First-principles data

crystal & symmetry & theory & result \\
\hline
InAl₂P₂Sb & #119 & mBEEF & cell volume V 299.0 Å³; number of atoms in the cell 12; volume per atom 24.92 Å³ \\
BaSrCd₂F₈ & #82 & r2SCAN & unit cell volume (24 atoms) 378.7 Å³ \\
Cs₄TeSeS₄ & #8 & r2SCAN & unit cell volume (20 atoms) 731.6 Å³; volume per atom 36.58 Å³ \\
Na2YBiTe4 & P2/m & LDA & unit cell volume (8 atoms) 243.4 Å³ \\
Mn2Tc3O8 & C2/m & r²SCAN+U & unit-cell volume 301.1 Å³; number of formula units Z 2 \\
C16H14CoN8 & P21/c & r²SCAN+rVV10 & conventional cell volume (78 atoms) 816.7 Å³ \\
La₅Au & #123 & BEEF-vdW & cell volume 205.0 Å³; number of atoms in the cell 6; volume per atom 34.17 Å³ \\
PbAcO₂Br & #107 & r²SCAN+rVV10 & cell volume (10 atoms) 225.2 Å³ \\
PNO & #24 & LDA & volume of the conventional unit cell (Z = 4) 146.7 Å³ \\
ScBN₂ & #156 & MACE-MPA-0 (machine-learned potential) & volume of the unit cell (4 atoms) 39.90 Å³ \\
CrAg₅ & #65 & PBEsol & unit cell volume (Z = 2) 197.7 Å³ \\
PaIr3B2 & P4/mmm & r2SCAN & unit cell volume 90.78 Å³; number of atoms in the cell 6; volume per atom 15.13 Å³ \\
RhPd & #141 & MACE-MPA-0 (machine-learned potential) & cell volume (Z = 4) 117.7 Å³ \\
Mg₂Zn₂S₃Te & #156 & LDA & cell volume (8 atoms) 177.5 Å³ \\
Ag₆InSb & #139 & SevenNet-0 (machine-learned potential) & volume of the unit cell 322.8 Å³; number of formula units Z 2 \\
beta-carborundum & - & non-SCC DFTB (tight binding) & unit cell volume (8 atoms) 84.27 Å³; volume per atom 10.53 Å³ \\
calcium metatantalate (CaTa₂O₆) & #44 & MACE-MPA-0 (machine-learned potential) & cell volume V 242.5 Å³; number of atoms in the cell 18 \\
MgCu₂ & #227 & EAM (force field) & cell volume (Z = 8) 365.0 Å³ \\
YBe₂F₇ & #74 & PBE & cell volume 1072 Å³; number of formula units Z 4 \\
Fe₂AlB₂ & #65 & MACE-MPA-0 (machine-learned potential) & volume of the unit cell 86.48 Å³; number of atoms in the cell 10 \\
zinc-blende indium monophosphide & #216 & HSE06 & unit cell volume (8 atoms) 205.5 Å³ \\
La₃Nb₂N₅Se₂ & #139 & r2SCAN & conventional cell volume (24 atoms) 407.8 Å³ \\
AlB2-type lutetium diboride & - & r2SCAN & cell volume V 33.33 Å³; number of formula units Z 1 \\
Ga₃AlSe₄ & #186 & r²SCAN+rVV10 & volume of the unit cell 394.2 Å³; number of formula units Z 2; volume per atom 24.64 Å³ \\
LiCaBN₂ & #119 & LDA & cell volume V (Z = 2) 155.7 Å³ \\
rock-salt caesium fluoride & - & MACE-MPA-0 (machine-learned potential) & cell volume V 226.3 Å³; number of atoms in the cell 8; volume per atom 28.29 Å³ \\
LiGaSe2 & R3m & PBEsol & unit-cell volume (hexagonal axes) 277.5 Å³; number of atoms in the cell 12 \\
Cs₄BeBiSb & #160 & r²SCAN+rVV10 & conventional cell volume (hexagonal axes, 21 atoms) 1055 Å³ \\
LaAu6Si2 & P4/mmm & PBEsol & cell volume 163.2 Å³; number of atoms in the cell 9 \\
HfSnS₄ & #164 & optB88-vdW & unit-cell volume 137.9 Å³; number of formula units Z 1 \\
Mg3N2 & P63/mmc & HSE12 & cell volume V 123.9 Å³; number of atoms in the cell 10 \\
Nb₇Ir₆B₇ & #174 & PBE & unit cell volume 250.4 Å³; number of atoms in the cell 20 \\